Simulation summary

With DFT-r2SCAN, we obtain for InIrSe3 (#148) a unit cell volume (hexagonal axes) of 672.6 Å³ and a number of formula units Z of 6. With r2SCAN+U+rVV10, we obtain for Br8Li2MoRb (#2) a unit cell volume (Z = 1) of 347.0 Å³ and a volume per atom of 28.92 Å³. Calculations on thortveitite-type indium germanate (#12) with HSEsol yield a unit cell volume (22 atoms) of 278.5 Å³. With r2SCAN+rVV10, we obtain for S2Se2SnSr3 (#8) a unit cell volume (16 atoms) of 460.2 Å³. With Stillinger-Weber (force field), we obtain for Cd4ZnSeTe4 (I-4m2) a unit cell volume of 629.9 Å³, a number of formula units Z of 2 and a volume per atom of 31.49 Å³. With DFT-r2SCAN, we obtain for CsNb3O7 (Pnma) a unit cell volume of 707.1 Å³ and a number of formula units Z of 4. With PET-OMat-S (machine-learned potential), we obtain for BiGd2O2 (#139) a unit cell volume of 213.5 Å³, a number of atoms in the cell of 10 and a volume per atom of 21.35 Å³. Calculations on C4OSn5 (#71) with DFT-r2SCAN yield a unit cell volume of 277.3 Å³ and a number of atoms in the cell of 20.